| compound | method | remark | result |
|---|---|---|---|
| Fm-3m SrO(100) on Immm Rb2PtS2(001) | r²SCAN+rVV10 | - | work of separation per unit area 0.416 J m⁻²; shortest film–substrate distance 2.71 angstrom; interfacial dipole energy 1.10 eV |
| R-3m RbYS2(11-20) on Fm-3m CaF2(111) | r²SCAN+rVV10 | - | work of separation per unit area 0.527 J m⁻²; shortest film–substrate distance 2.24 angstrom; interfacial dipole energy 0.102 eV |
| film of HfSiO₄(110) on Mg₂SiO₄(100) | r²SCAN+rVV10 | - | work of separation per unit area 0.671 J m⁻²; shortest film–substrate distance 1.98 angstrom; interfacial dipole energy 0.0546 eV |
| film of BaB₂Se₆(001) on tetragonal BaTiO₃(110) | r²SCAN+rVV10 | - | work of separation per unit area 0.678 J m⁻²; shortest film–substrate distance 2.55 angstrom; interfacial dipole energy 0.896 eV |
| Bi(0001) bonded to rutile-type SnO₂(110) | r²SCAN+rVV10 | this method failed a lab check: a work of adhesion's change between two substrates | interface separation energy 0.69 J m⁻²; effective work of adhesion min(W_sep, 2γ_metal) 0.62 J m⁻²; wetting angle 0 deg |
| film of perovskite CaSnO₃(010) on tetragonal PbTiO₃(100) | r²SCAN+rVV10 | - | work of separation per unit area 2.83 J m⁻²; shortest film–substrate distance 1.92 angstrom; interfacial dipole energy -1.38 eV |
| film of GaS(0001) on PdF₄(100) | r²SCAN+rVV10 | - | work of separation per unit area 0.50 J m⁻²; shortest film–substrate distance 2.62 angstrom |
| film of hexagonal MoS₂(0001) on AlAs(110) | r²SCAN+rVV10 | - | work of separation per unit area 0.250 J m⁻²; shortest film–substrate distance 3.45 angstrom; interfacial dipole energy 0.141 eV |
| film of hexagonal BN(0001) on BaAl₂O₄(0001) | r²SCAN+rVV10 | - | work of separation per unit area 0.45 J m⁻²; shortest film–substrate distance 2.24 angstrom; interfacial dipole energy -0.74 eV |
| film of GaSb(111)A on Mg₂Sn(111), lattice match 2 | r²SCAN+rVV10 | - | work of separation per unit area 0.942 J m⁻²; shortest film–substrate distance 2.84 angstrom; interfacial dipole energy 0.701 eV |
| P4/mmm MnAl(001) on I-42d ZnSnAs2(100) | r²SCAN+rVV10 | this method failed a lab check: work of separation | work of separation per unit area 2.20 J m⁻² |
| Re(0001) bonded to shcherbinaite-type V₂O₅(001) | r²SCAN+rVV10 | the interface didn't stay intact; this method failed its lab check | interface separation energy 1.50 J m⁻²; effective work of adhesion min(W_sep, 2γ_metal) 1.50 J m⁻²; wetting angle 122 deg |
| F-43m AlAs(110) on P-43m Cu3TaSe4(110) | r²SCAN+rVV10 | - | work of separation per unit area 0.826 J m⁻²; shortest film–substrate distance 2.31 angstrom; interfacial dipole energy 0.443 eV |
| film of Ag(111) on Ca₂Nb₂O₇(110) | r²SCAN+rVV10 | this method failed a lab check: work of separation | work of separation per unit area 0.458 J m⁻² |
| F-43m BeTe(110) on I-42d ZnSnAs2(110), fit 4 | r²SCAN+rVV10 | - | work of separation per unit interface area 0.53 J m⁻²; shortest cross-interface distance d_min 2.19 angstrom; dipole at the interface -0.12 eV |
| film of tetragonal PbTiO₃(210) on RuSe₂(100) | r²SCAN+rVV10 | - | work of separation per unit area 1.02 J m⁻²; shortest film–substrate distance 2.11 angstrom; interfacial dipole energy -0.03 eV |
| film of Ho₂O₃(110) on Ga₂Se₃(010) | r²SCAN+rVV10 | - | work of separation per unit area 1.39 J m⁻²; shortest film–substrate distance 1.85 angstrom; interfacial dipole energy -2.37 eV |
| Fe(110) on AlF3(10−10) (rhombohedral trifluoride structure) | r²SCAN+rVV10 | this method failed a lab check: a work of adhesion's change between two substrates | interface separation energy 0.85 J m⁻²; effective work of adhesion min(W_sep, 2γ_metal) 0.85 J m⁻²; wetting angle 135 deg |
| film of RhSi(100) on YN(100) | r²SCAN+rVV10 | this method failed a lab check: work of separation | work of separation per unit area 2.24 J m⁻² |
| Fm-3m CaTe(100) on I4/mmm Ca4P2O(001), fit 2 | r²SCAN+rVV10 | - | work of separation per unit area 0.414 J m⁻²; shortest film–substrate distance 3.13 angstrom; interfacial dipole energy 0.365 eV |
| film of Te₂SO₇(010) on BAs(110) | r²SCAN+rVV10 | - | work of separation per unit area 0.31 J m⁻²; shortest film–substrate distance 1.44 angstrom; interfacial dipole energy 1.71 eV |
| film of Au(111) on Ta₃B₂(110) | r²SCAN+rVV10 | - | work of separation per unit area 4.18 J m⁻²; shortest film–substrate distance 2.72 angstrom; contact potential difference Φ(Au) − Φ(Ta₃B₂) 0.27 eV |
| film of Os(0001) on Nb₂O₅(100) | r²SCAN+rVV10 | this method failed a lab check: work of separation | work of separation per unit area 2.10 J m⁻² |
| bilayer PtTe2 | r²SCAN+rVV10 | this method failed a lab check: work of separation | separation energy per unit area 0.385 J m⁻² |